DFT results

Compound, Symmetry, System, Method, Remark, "S (300 K, doping 1e+18 cm⁻³) [uV/K]", "S (300 K, doping 1e+19 cm⁻³) [uV/K]", "S (300 K, doping 1e+20 cm⁻³) [uV/K]", "S (300 K, doping 1e+21 cm⁻³) [uV/K]"
S2Se2SiSr2, P21/m, hole carriers, HSE06+SOC, -, 470, 276, 114, 32
MgPTe3, C2/m, hole carriers, r²SCAN+SOC, "The undoped crystal's own electrons and holes change the coefficient by 10 μV/K or more up to 10¹⁸ per cm³ at 900 K, and the second set's often at heavier doping and lower temperature too. Those values hang on the gap, and on giving electrons and holes the same relaxation time. r2SCAN usually makes a gap too narrow. HSE06 gives these bands a gap of 1.44 eV", 549, 353, 175, 52